| compound | symmetry | functional | ideal polarisation reversal field [MV/cm] |
|---|---|---|---|
| monoclinic RbH₂PO₄ | P2₁/m | a symmetry test for polarity (on r2SCAN+rVV10's structure) | 0.0 |
| monoclinic KNbOBr₄ | C2 | a switching path (energies and Berry phases in r2SCAN+rVV10) | 6.4 |